Simulation summary

RhSeF [P3m1], at 300 K
functional: r2SCAN+rVV10
third-order force as a percentage of the second-order force for classical thermal displacements: 15
percent 4-phonon contribution to τ⁻¹ of heat-carrying phonons: 5
percentage of κ_lat carried by phonon coherences: 0.00

Bi6GeTe10 [R-3m]
functional: r2SCAN + spin-orbit coupling
remark: The undoped crystal's own electrons and holes change the coefficient by 10 μV/K or more up to 10¹⁹ per cm³ at 300 K, up to 10²⁰ at 600 K and up to 10²⁰ at 900 K, and the second set's often at heavier doping and lower temperature too. Those values, of which some even have their sign reversed, hang on the gap, and on giving electrons and holes the same relaxation time. r2SCAN usually makes a gap too narrow. HSE06 gives these bands a gap of 0.02 eV
S_undoped(900 K): -20 uV/K

L21 Fe2NbGa
functional: DFT (r2SCAN)
computed band gap Eg: 0.00 eV

4H-SiC [P63mc], B on Si's site next to interstitial O
functional: hybrid DFT (HSE06)
remark: B_Si–O_i can rearrange into a lower defect
net spin magnetic moment ms at defect charge 0: 1 μB
net spin magnetic moment ms at defect charge -1: 0 μB

Rb4KNp3O12 [I4/mmm]
functional: r2SCAN+U
average Bader charge of Rb: 0.87 e
average Bader charge of K: 0.86 e
average Bader charge of Np: 2.86 e
average Bader charge of O: -1.08 e

Cs2KNpF6 [R-3m]
functional: r2SCAN+U
avg. Bader vol. (Cs): 38.6 Å3
avg. Bader vol. (K): 18.3 Å3
avg. Bader vol. (Np): 19.2 Å3
avg. Bader vol. (F): 18.6 Å3

Fe5Ga2B2 [Cmce]
functional: DFT (r2SCAN)
density: 7.50 g/cm^3

TaSbO5 [C2/c], configurationally random alloy
functional: DFT (r2SCAN)
volume per atom: 11.8 Å³ per atom

La2Rh3 [Cmce]
functional: DFT (r2SCAN)
N(EF): 0.90 per eV per atom

AlPSe4 [P-42c]
functional: r2SCAN+rVV10
single-crystal elastic constant C11: 58.5 GPa
single-crystal elastic constant C12: 2.4 GPa
single-crystal elastic constant C13: 12.4 GPa
single-crystal elastic constant C33: 19.3 GPa
single-crystal elastic constant C44: 11.8 GPa
single-crystal elastic constant C66: 2.6 GPa

CaLaFeTaO6 [Pc]
functional: r2SCAN+U
volume per atom: 12.6 Å³ per atom

MgHfPd2 [Fm-3m]
functional: PET-OMAD-S (machine-learned potential)
aggregate compressional wave velocity VP: 4.281 km/s
polycrystalline shear wave velocity: 2.043 km/s
elastic Debye temperature θD: 267.6 K

C2N2Te [Cmce]
functional: HSE06+BSE
EB of the lowest-lying direct exciton: 1.419 eV
reflectance R at λ = 589 nm: 11.17 %
RI at 589 nm: 2.004

Hf2MoAl [P4/mmm]
functional: DFT (r2SCAN)
mean interband ε″ (800–2500 nm): 23

antiperovskite Mn3ZnN [Pm-3m]
functional: r2SCAN, harmonic
r²SCAN maximum phonon frequency ω_max: 685 cm-1
lowest wavenumber of the cell-doubling phonons calculated with r2SCAN (negative if imaginary): 69 cm-1
upper edge divided by lower edge of the lowest-frequency gap in the r2SCAN phonon spectrum (set to 1 without a gap): 1.23
volumetric lattice heat capacity CV/V at 298 K from r2SCAN harmonic phonons: 2.884 MJ/(m³·K)

FeNbO2F4 [C2/c]
functional: r2SCAN+U+rVV10
computed Eg (direct): 3.11 eV